lanthanum lutetium indium oxide (La2Lu2In2O) [I4/mmm, no. 139] was studied in GGA-PBEsol, where its unit cell volume equals 355.4 Å³ and its number of atoms in the cell equals 14. Within r2SCAN+U, potassium copper cobalt fluoride (K2CuCoF6) [P4/mmm, no. 123] is found to have a unit cell volume (10 atoms) of 131.8 Å³.